First-principles data

Y2PtAu [Amm2]
functional: PET-OMAD-S (machine-learned potential)
volume of the unit cell (Z = 2): 177.8 Å³

Y2BiS [Fd-3m]
functional: DFT (r2SCAN)
conventional cell volume (64 atoms): 1667 Å³

LuRu2Si2 [I4/mmm]
functional: DFT-LDA
unit cell volume (10 atoms): 155.7 Å³
volume per atom: 15.57 Å³

Ba2Au2In [Cmmm]
functional: DFT (r2SCAN)
volume of the unit cell: 317.5 Å³
number of atoms in the cell: 10

SrCu2Ga [R-3m]
functional: r²SCAN+rVV10
unit cell volume (hexagonal axes): 244.9 Å³
number of atoms in the cell: 12

TiPtGe [P6_3mc]
functional: hybrid DFT (HSE06)
volume of the unit cell (6 atoms): 96.44 Å³

MgZrPtPd [F-43m]
functional: DFT (r2SCAN)
conventional cell volume: 276.0 Å³
number of atoms in the cell: 16

AlGa3O6 [Cm]
functional: DFT (PBEsol)
unit cell volume: 204.7 Å³
number of formula units Z: 2